At the r2SCAN meta-GGA level, Ga3 La2 Ni2 Sn1 (Cmmm) shows an electron occupation of the 5p subshell per tin atom of 2.8 and a band center ε_5p − EF of occupied Sn states of -3.23 eV.

At the r2SCAN meta-GGA level, Cl in an interstitial position in Ag1 In8 La2 (P4/mmm) (remark: with one In atom pushed out of its site) shows an effective volume of one added chlorine atom of 20.6 Å^3.

At the DD-RSH-CAM level, F incorporated on the O sublattice in C8H8O2 (P2_1/c) (Wyckoff position 4e at (0.11, 0.05, 0.87)) (remark: further charges may be stable) shows a (1+/1-) CTL above the VBM of 2.95 eV and a (1+/1-) CTL below the CBM of 2.49 eV.

At the r2SCAN+rVV10 level, Al1 Cl1 I2 (Cm) shows a Vzz(Al) of -3.28 ×10²¹ V/m², an asymmetry parameter of the electric field gradient at Al of 0.55, an Al NQCC (absolute value) of 11.6 MHz, a highest pure quadrupole resonance frequency of aluminum of 3.31 MHz, a Vzz(Cl) of 12.9 ×10²¹ V/m² and an asymmetry parameter of the electric field gradient at Cl of 0.02.

According to r2SCAN meta-GGA, neutral Al on the Rh site (site 4 of 5) in Al1 Cu1 Rh14 (P4/mmm) (32-site supercell) has a density of states N(E) averaged over approximately EF ± 0.4 eV of 1.165 states/eV per atom.

At the r2SCAN+rVV10 level, GeClF3 (P21) shows a hole effective mass along the c axis of 8.0 m_e and an effective mass of holes in the b direction of 9.9 m_e.

At the r2SCAN with HSE06 band edges level, Nd incorporated on the Zn sublattice in As1 P1 Si1 Zn1 (I2_12_12_1) shows a ZPL position for hole capture by a center of charge 0 of 1.61 eV, a structural relaxation energy after a defect of charge 0 captures a hole of 0.45 eV, an average phonon energy ⟨ħω⟩ for hole trapping at a defect of charge 0 of 26 meV, a classical hole capture barrier (q = 0) of 0.75 eV, an emission peak energy for radiative hole capture in charge state 0 of 1.16 eV and a FWHM at room temperature of the luminescence from hole capture by a centre of charge 0 of 0.37 eV.

At the r2SCAN+rVV10 level, Na2Cu2Te3 (C2/m) shows a plasma frequency ωp of 2.32 eV, a root mean square (RMS) electron velocity on the Fermi surface of 3.76 ×10⁵ m/s, a bulk resistivity × electron mean free path of 36.3 ×10⁻¹⁶ Ω m², a ħω_p,min of 0.98 eV, a maximum plasma frequency of 3.32 eV and a product of resistivity and electron mean free path along the most favourable axis of 17.9 ×10⁻¹⁶ Ω m².